DFT results

With r²SCAN, we obtain for LaIrSi (P2$_1$/c) an interband ε2 (3 eV) of 16 and an interband ε2 (5 eV) of 9.4.